First-principles data

Calculations on Cd3Mg2STe4 (R3m) with r2SCAN meta-GGA yield a unit cell volume (hexagonal axes) of 973.5 Å³, a number of formula units Z of 3 and a volume per atom of 32.45 Å³.

Calculations on (P4)(NH3) (Cm) with r2SCAN+D4 yield a cell volume V of 309.4 Å³ and a number of formula units Z of 2.

With DFT (PBEsol), we obtain for RuCuNiAl3 (P3m1) a volume of the unit cell (6 atoms) of 75.75 Å³.

Calculations on La3Ir2B2N3 (I4/mmm) with DFT (PBEsol) yield a unit cell volume (Z = 2) of 295.6 Å³.

Calculations on scheelite-type BaMoO4 (I41/a) with r2SCAN+rVV10 yield a unit cell volume (24 atoms) of 395.0 Å³ and a volume per atom of 16.46 Å³.

Calculations on Ga5N2As2Sb (Cm) with r2SCAN meta-GGA yield a cell volume of 369.3 Å³ and a number of atoms in the cell of 20.

With DFT-LDA, we obtain for Cd4MgHgSe4Te2 (Pmm2) a volume of the unit cell (12 atoms) of 348.7 Å³ and a volume per atom of 29.06 Å³.

With DFT (PBE), we obtain for Ag2CdPb (Fm-3m) a cell volume V of 360.1 Å³ and a number of formula units Z of 4.

Calculations on HfPd6Cd (P4/mmm) with AM05 yield a conventional cell volume (8 atoms) of 123.6 Å³.

Calculations on Hf4SSe6Te (Cm) with HSE06+D3 yield a cell volume of 625.0 Å³, a number of formula units Z of 2 and a volume per atom of 26.04 Å³.

With MACE-MPA-0 (machine-learned potential), we obtain for TiNbNi2Si4 (P2/m) a cell volume V of 108.7 Å³ and a number of formula units Z of 1.

With r2SCAN meta-GGA, we obtain for delafossite CuScO2 (R-3m) a unit cell volume (hexagonal axes, Z = 3) of 152.5 Å³.

Calculations on Ga3Ge2 (C2/c) with r2SCAN meta-GGA yield a unit cell volume (60 atoms) of 1273 Å³.

Calculations on Hf7TeO16 (P1) with r2SCAN meta-GGA yield a unit cell volume of 283.2 Å³ and a number of atoms in the cell of 24.

With SevenNet-l3i5 (machine-learned potential), we obtain for NiAl5 (P4/mmm) a unit cell volume of 88.63 Å³, a number of formula units Z of 1 and a volume per atom of 14.77 Å³.

Calculations on Ga2Se3 (Cm) with Hartree-Fock yield a cell volume V (20 atoms) of 619.4 Å³ and a volume per atom of 30.97 Å³.

With r2SCAN meta-GGA, we obtain for Cu2Th3S7 (P63) a unit-cell volume (24 atoms) of 504.0 Å³.

With HISS+SOC, we obtain for TaAl4 (I4/m) a unit-cell volume of 160.2 Å³ and a number of atoms in the cell of 10.

Calculations on Cs2PtI2Cl4 (I4/mmm) with r2SCAN+rVV10 yield a volume of the unit cell (18 atoms) of 574.9 Å³.

Calculations on TeBiCl (P3m1) with rev-vdW-DF2 yield a unit cell volume of 98.59 Å³ and a number of atoms in the cell of 3.

Calculations on nevskite (BiSe) with r2SCAN+rVV10 yield a cell volume V of 360.6 Å³ and a number of formula units Z of 6.

Calculations on HfZrTa2W2 (Pmma) with DFT-LDA yield a unit cell volume of 219.4 Å³ and a number of formula units Z of 2.

With DFT (PBEsol), we obtain for Ti2TaNbSe8 (Cm) a cell volume of 567.0 Å³, a number of formula units Z of 2 and a volume per atom of 23.62 Å³.

With HISS, we obtain for Cs4Ca2MgZnAs4 (I-42m) a volume of the conventional unit cell of 795.0 Å³, a number of formula units Z of 2 and a volume per atom of 33.12 Å³.

Calculations on CdMgZn3S2Te3 (Cm) with SOGGA yield a unit cell volume of 517.0 Å³ and a number of formula units Z of 2.

With r2SCAN meta-GGA, we obtain for Dy2ZrN3 (P-3m1) a volume of the unit cell of 81.36 Å³ and a number of atoms in the cell of 6.

With MACE-MPA-0 (machine-learned potential), we obtain for LuTaO4 (I-4m2) a unit cell volume of 173.4 Å³ and a number of atoms in the cell of 12.

Calculations on Ca2AlVO6 (I41/a) with r2SCAN meta-GGA yield a unit cell volume of 1923 Å³, a number of formula units Z of 16 and a volume per atom of 12.02 Å³.

Calculations on InGaO3 (R3c) with DFT-LDA yield a unit-cell volume (hexagonal axes) of 322.4 Å³ and a number of formula units Z of 6.

With r2SCAN+D3(BJ), we obtain for YSc2AlN4 (I4/mmm) a unit-cell volume (Z = 2) of 183.7 Å³.

With r2SCAN+rVV10, we obtain for C17H17NO2S (P21) a volume of the unit cell (76 atoms) of 674.1 Å³ and a volume per atom of 8.870 Å³.

With r2SCAN meta-GGA, we obtain for L11 PtAg (R-3m) a conventional cell volume (hexagonal axes) of 96.10 Å³, a number of formula units Z of 3 and a volume per atom of 16.02 Å³.